Simulation summary

compound & space group & case & functional & remark & result \\
\hline
CaO (100) (Fm$\bar{3}$m) with a NiSi (001) (Pnma) overlayer & - & - & r2SCAN+rVV10 & this method failed a lab check: work of separation & work of separation 1.36 J/m² \\
bismuth disulfide & P2$_1$, monoclinic & - & r2SCAN+rVV10 & - & mean Bader charge (Bi) 1.35 e; mean Bader charge (S) -0.67 e \\
GeIn$_2$Te$_6$ & C2/c, monoclinic & - & r2SCAN+rVV10 & - & density 5.23 g/cm³; energy above competing phases 119 meV/atom; cohesive energy 2.86 eV/atom \\
Co$_2$Lu$_2$O$_7$ & I4$_1$/a, tetragonal & - & r2SCAN+U & - & nearest neighbours (Co–O) 1.87 Å; nearest neighbours (Lu–O) 2.10 Å \\
amorphous silicon-sulfur (29 at.% Si and 71 at.% S) & - & - & r2SCAN+rVV10 & a learned potential made the glass; this method failed its lab check; its conductivities tend to be low & Allen-Feldman thermal conductivity (100 K) 0.163 W/(m K); Allen-Feldman thermal conductivity (150 K) 0.192 W/(m K); Allen-Feldman thermal conductivity (200 K) 0.211 W/(m K); Allen-Feldman thermal conductivity (250 K) 0.224 W/(m K); Allen-Feldman thermal conductivity (400 K) 0.243 W/(m K); Allen-Feldman thermal conductivity (500 K) 0.248 W/(m K) \\
In$_2$MgPd$_4$Y & R$\bar{3}$m, rhombohedral & - & DFT (r2SCAN) & - & interband ε2 (3 eV) 7.2; interband ε2 (5 eV) 5.6 \\
As$_2$Sc$_3$ & P4/m, tetragonal & - & DFT (r2SCAN) & - & bulk modulus 85 GPa \\
LaNdCu2O4 & P-3m1 & - & DFT (r2SCAN) & - & electron density of states mass 2.3 m_e; effective density of conduction states at 300 K 9e+19 per cm³; distance to the next conduction band 0.47 eV; hole mass 3.1 m_e; hole density of states mass 9.6 m_e; effective density of valence states at 300 K 7.4e+20 per cm³ \\
AuPt$_4$Sb$_3$Sr$_2$ & P$\bar{4}$m2, tetragonal & - & DFT (r2SCAN) & - & unscreened plasma energy of free electrons 4.40 eV; least unscreened plasma energy over polarisations 3.37 eV; lowest plasmon 13.05 eV; sunlight absorbed by an opaque piece 46 %; daylight through a 10 nm film 28 %; width of hyperbolic range 0.00 eV \\
BiSc$_4$SnTe$_2$ & P2/m, monoclinic & - & r2SCAN+rVV10 & - & bulk modulus 66 GPa \\
Cl$_5$Tl$_2$V & P4/mmm, tetragonal & - & r2SCAN+U+rVV10 & - & electron density of states mass 7.3 m_e; effective density of conduction states at 300 K 4.9e+20 per cm³; distance to the next conduction band of its spin 1.11 eV; hole mass 5.8 m_e; hole density of states mass 8.2 m_e; effective density of valence states at 300 K 5.8e+20 per cm³ \\
anti-NiAs-type rhodium monoboride & - & (10$\bar{1}$2) slab & DFT (r2SCAN) & - & surface energy 1.97 J/m2 \\